Formula, Symmetry, Functional, Remark, Result
LaLu6In5O18, "Cm, #8", r2SCANh, -, magnetic moment per formula unit 0.00 μB
Cr5O8, "C2/m, #12", r2SCAN+U, -, magnetic moment 8.00 μB per formula unit
MnGa2Se4, I-4, N12, other calculations of this phase find no net moment, total spin moment 5.00 μB/formula unit
Ba4Ir2CuZn, "P-6m2, #187", r2SCAN+rVV10, -, magnetic moment 0.00 μB per formula unit
EuO, "Fm-3m, #225", BEEF-vdW, -, magnetic moment 7.0 μB per formula unit
Cr9Ru4, "R-3m, #166", r2SCAN, -, net magnetic moment 0.00 μB per formula unit
Cs2Zn3S4, "Ibam, #72", PBEsol, -, magnetic moment per formula unit 0.00 μB
Co3CuNi4, "P2/m, #10", PBEsol, another spin order may be lower, total spin moment 7.39 μB per formula unit
Co2Pd, "P-3m1, #164", r2SCAN, -, magnetic moment 4.08 μB/formula unit
Ag8Cu8Hg8MnGe7S32, "I-4, #82", r2SCAN, -, magnetic moment 3.00 μB per formula unit
Tl3LaPu2Te6, C2/m, r2SCAN+rVV10, -, total spin moment 0.00 μB per formula unit
TcOF2, "I4/mcm, #140", r2SCAN+rVV10, -, net moment m per formula unit 0.00 μB
ZrB3, "P63/mmc, #194", r2SCAN, -, magnetic moment 0.00 μB per formula unit
ZnSiN2, "I-42d, #122", r2SCAN, -, magnetic moment per formula unit 0.00 μB
SrTlIn3, "I4mm, #107", r2SCAN, -, magnetic moment 0.00 μB per formula unit
In2Nb4N3, "R-3m, #166", r2SCAN, -, net magnetisation 0.00 μB per formula unit
YAG (Y3Al5O12), "Ia-3d, #230", r2SCAN, -, total spin moment per formula unit 0.00 μB
La6AuTe2, "P-62m, #189", r2SCAN+rVV10, -, total spin moment 1.59 μB/formula unit
DyAlCO, "P63mc, #186", r2SCAN, 4f moments left out, net magnetic moment 0.00 μB/formula unit
Pt3Fe4, "R3, #146", HSE06, another spin order may be lower, total spin moment per formula unit 14.23 μB
Mg5Rh2, "P63/mmc, #194", r2SCAN, -, total spin moment 0.00 μB per formula unit
Gd2O2(CO3), "Pbcn, #60", r2SCAN, -, net magnetic moment 0.00 μB per formula unit
In32BP31, "P-43m, #215", r2SCAN+rVV10, -, net moment 0.00 μB/formula unit
AlB2-type CrB2, "P6/mmm, #191", rev-vdW-DF2, in its own antiferromagnetic order, total spin moment 0.00 μB/formula unit